monoclinic Na3Dy2SbTe6 (C2/m) by HSE06 (remark: 4f levels left out) => computed band gap E_g 2.3 eV
InAl2N3 (P3m1) by DSH => computed band gap E_g 2.7 eV
monoclinic Li3Ba2TaN4 (C2/c), (001) slab, 4.8 Å film by r2SCAN => computed band gap E_g 1.5 eV
rhombohedral NiCo2AsO6 (R3) by HSE06 => computed band gap E_g 4.0 eV
WC-type ZrSe by HSE06 => computed band gap E_g 0.0 eV
monoclinic PbSH2 (Cm) by mTASK => computed band gap E_g 3.3 eV
rhombohedral ordered Ga0.8Al0.2Sb (R3m) by G0W0 with spin-orbit coupling => computed band gap E_g 0.7 eV [experimental value: Ga0.8Al0.2Sb (alloy, F-43m): band gap = 0.94 eV (300 K, cast ingot, p-type 8.6e17 to 2.8e18 cm-3, optical)]
Nb2Ru5GeB2 (P4/mbm) by r2SCAN => computed band gap E_g 0.0 eV
NiAs-type AlAs (P63/mmc) by BLYP => computed band gap E_g 0.0 eV [experimental value: AlAs (zincblende, F-43m): band gap = 2.15 eV (300 K, indirect)]
rhombohedral Ra4CeMn3O12 (R-3m) by HSE06 => computed band gap E_g 3.7 eV
orthorhombic Al3PAs2 (Cmc2_1) by HSE12 => computed band gap E_g 2.7 eV
tetragonal niobium tetratelluride (P4/mcc), +1.5% uniaxial strain along [001] by HSEsol => computed band gap E_g 0.0 eV [experimental value: unstrained NbTe4 (P4/mcc): band gap = 0 eV (metallic, no gap)]